Computed values

Q: What does DFT-PBEsol give for CK4O6Ti in C2?
A: The volume of the conventional unit cell (Z = 2) is 391.9 Å³ and the volume per atom is 16.33 Å³.

Q: What does DFT-r2SCAN give for BaNiSb2V in I-4m2?
A: The volume of the unit cell (Z = 2) is 254.6 Å³.

Q: What does rVV10 give for OsAl2 in I4/mmm?
A: The cell volume (6 atoms) is 85.62 Å³ and the volume per atom is 14.27 Å³.

Q: What does vdW-DF3-opt2 give for B4BiN4 in R-3m?
A: The cell volume (hexagonal axes) is 754.9 Å³, the number of atoms in the cell is 54 and the volume per atom is 13.98 Å³.

Q: What does DFT-PBEsol give for CGe4Si5 in Imm2?
A: The conventional cell volume (Z = 2) is 370.3 Å³ and the volume per atom is 18.51 Å³.

Task: estimate the DFT-HSE06 result for AgO3Sr2 in Immm.
Answer: cell volume 187.9 Å³ and number of formula units Z 2

Q: What does DFT-r2SCAN give for Ca4PSbO in I4mm?
A: The unit cell volume is 336.2 Å³ and the number of atoms in the cell is 14.

Q: What does DFT-r2SCAN give for FeGa2Sn in Pnma?
A: The volume of the conventional unit cell is 267.7 Å³, the number of atoms in the cell is 16 and the volume per atom is 16.73 Å³.

Task: estimate the rev-vdW-DF2 result for CoINiP in P3m1.
Answer: unit cell volume 77.52 Å³ and number of atoms in the cell 4

Q: What does MACE-MPA-0 (machine-learned potential) give for C2NbSc in R-3m?
A: The unit cell volume (hexagonal axes, Z = 3) is 143.6 Å³.

Q: What does DFT-r2SCAN give for AsNiSr in P63/mmc?
A: The unit cell volume (6 atoms) is 129.2 Å³ and the volume per atom is 21.53 Å³.

Q: What does SevenNet-l3i5 (machine-learned potential) give for ScNi5 in P6/mmm?
A: The unit cell volume is 76.86 Å³ and the number of formula units Z is 1.

Q: What does DFT-PBE give for NPTi2 in P4/mmm?
A: The unit-cell volume (Z = 1) is 50.79 Å³ and the volume per atom is 12.70 Å³.

Q: What does DFT (LDA) give for SnTe2Zn in P-6m2?
A: The unit cell volume is 285.8 Å³ and the number of formula units Z is 2.

Task: estimate the DFT-PBEsol result for Zr4V8W4CN7 in Fmm2.
Answer: cell volume V (Z = 4) 1121 Å³

Task: estimate the DFT-r2SCAN result for CCsLiN2 in P2/c.
Answer: unit cell volume 161.2 Å³ and number of formula units Z 2

Task: estimate the DFT-r2SCAN result for B5C2 in C2.
Answer: cell volume 191.8 Å³, number of atoms in the cell 28 and volume per atom 6.850 Å³

Q: What does DFT-r2SCAN give for La4Pt3Si in Pmm2?
A: The unit-cell volume is 205.5 Å³, the number of formula units Z is 1 and the volume per atom is 25.69 Å³.

Q: What does r2SCAN+rVV10 give for CuPS3 in P42/mnm?
A: The unit cell volume is 515.6 Å³ and the number of formula units Z is 4.

Task: estimate the MACE-MPA-0 (machine-learned potential) result for cobalt arsenide in Pnma.
Answer: conventional cell volume (8 atoms) 107.9 Å³ and volume per atom 13.49 Å³

Task: estimate the r2SCAN+rVV10 result for InO4Pa in C2/c.
Answer: unit cell volume 306.2 Å³ and number of formula units Z 4

Q: What does DFT-r2SCAN give for HfY3Zn10 in Immm?
A: The unit cell volume is 510.2 Å³ and the number of formula units Z is 2.

Task: estimate the DFT-r2SCAN result for AgTaZn in P4/nmm.
Answer: cell volume 98.10 Å³ and number of formula units Z 2

Task: estimate the DFT-r2SCAN result for AuGeTe in Pmn21.
Answer: cell volume 160.5 Å³ and number of atoms in the cell 6

Q: What does PET-OMat-S (machine-learned potential) give for CuNiAl in I4mm?
A: The volume of the conventional unit cell (6 atoms) is 72.35 Å³.

Q: What does DFT-HSE06 give for Co2Ge2Y in I4/mmm?
A: The cell volume is 153.9 Å³, the number of formula units Z is 2 and the volume per atom is 15.39 Å³.

Task: estimate the DFT-PBE result for Cs5Au2Bi in C2/m.
Answer: cell volume (Z = 4) 2104 Å³

Q: What does DFT-r2SCAN give for CuNi3Si2 in P6/mmm?
A: The unit cell volume (Z = 1) is 76.07 Å³.

Task: estimate the rev-vdW-DF2 result for HfGeTe4 in Cmc21.
Answer: volume of the unit cell (24 atoms) 706.1 Å³

Task: estimate the DFT (LDA) result for O8Pb5Sn3 in I4mm.
Answer: volume of the conventional unit cell (32 atoms) 589.7 Å³

Task: estimate the PBE+SOC result for SiGe in Imm2.
Answer: cell volume (12 atoms) 265.4 Å³ and volume per atom 22.12 Å³

Q: What does DFT-r2SCAN give for Hf2ZrN in P63/mmc?
A: The volume of the conventional unit cell (8 atoms) is 140.0 Å³.